First-principles data

a (11-21)-oriented InRhY surface [P-62m, #189] was studied in PET-MAD, on structures that it relaxed and DFT didn't (remark: on the YRh side of (11−21), nearest to Rh), where its Ea(N2(g) dissociative adsorption, MLIP//MLIP) equals 0.64 eV, its dissociation barrier of adsorbed N2 (MLIP, on MLIP-relaxed structures) equals 1.12 eV, its ETS for N2 dissociation (relaxed and evaluated with an ML potential) equals 0.64 eV and its machine-learned force field (MLFF) energy of side-by-side N2 dissociation products at MLFF-optimized geometries equals -0.15 eV. a (001)-oriented CLa2Sc2Sn2 surface [I4/mmm, #139] was studied in PET-MAD, on structures that it relaxed and DFT didn't (remark: on (001), nearest to Sn), where its Ea(N2(g) dissociative adsorption, MLIP//MLIP) equals 2.20 eV, its dissociation barrier of adsorbed N2 (MLIP, on MLIP-relaxed structures) equals 2.29 eV and its ETS for N2 dissociation (relaxed and evaluated with an ML potential) equals 2.20 eV.